DFT results

Ni₂GeS₄ (Fd3̄m, No. 227) was studied in r²SCAN+SOC, where its cell volume V (56 atoms) equals 933.3 Å³ and its volume per atom equals 16.67 Å³.
Ag₅AuCu₂ (I4/mmm, No. 139) was studied in DFT (PBEsol), where its cell volume V (Z = 2) equals 247.1 Å³ and its volume per atom equals 15.44 Å³.
Within PET-OMat-S+D3(BJ) (machine-learned potential), InGaS₂ (R3m, No. 160) is found to have a unit-cell volume (hexagonal axes) of 285.3 Å³, a number of atoms in the cell of 12 and a volume per atom of 23.77 Å³.
Co(NH3)6(SeCN)Cl2 (C2/m) was studied in r²SCAN+rVV10, where its volume of the conventional unit cell (120 atoms) equals 1132 Å³.
Rb₄Au₇Sn₂ (R3̄m, No. 166) was studied in DFT (r2SCAN), where its cell volume V (hexagonal axes) equals 1187 Å³ and its number of atoms in the cell equals 39.
Within r²SCAN+rVV10, CaAs₂I₈ (P1̄, No. 2) is found to have a volume of the unit cell (Z = 1) of 429.8 Å³.
Ag₈Rh₇SbS₁₆ (Cm, No. 8) was studied in r²SCANh, where its unit cell volume (Z = 2) equals 1267 Å³ and its volume per atom equals 19.80 Å³.
Within vdW-DF-cx, CoPSe (Pmn21) is found to have a cell volume V of 90.41 Å³ and a number of formula units Z of 2.
KMgAs (P4/nmm, No. 129) was studied in DFT (r2SCAN), where its unit cell volume equals 160.3 Å³ and its number of atoms in the cell equals 6.
PtTeS (P3m1) was studied in rev-vdW-DF2, where its volume of the unit cell (3 atoms) equals 64.67 Å³ and its volume per atom equals 21.56 Å³.
Within DFT (r2SCAN), CsZn4P3 (P4/mmm) is found to have a unit-cell volume of 171.5 Å³ and a number of formula units Z of 1.
Ra₄BaThMo₂O₁₂ (P1̄, No. 2) was studied in hybrid DFT (HSE06), where its unit cell volume equals 336.6 Å³ and its number of formula units Z equals 1.
Within HSE12s, MgNiO₂ (P4/mmm, No. 123) is found to have a cell volume V (4 atoms) of 36.42 Å³.
Within DFT (r2SCAN), Cu₅Au₆Ge (Cmmm, No. 65) is found to have a unit cell volume (Z = 2) of 360.0 Å³.
CsKRb2Mg4P4 (I4mm) was studied in PET-OMat-S (machine-learned potential), where its unit cell volume (24 atoms) equals 665.4 Å³ and its volume per atom equals 27.73 Å³.
Within DFT (PBEsol), Fe4B3 (C2/c) is found to have a unit cell volume (28 atoms) of 231.6 Å³ and a volume per atom of 8.270 Å³.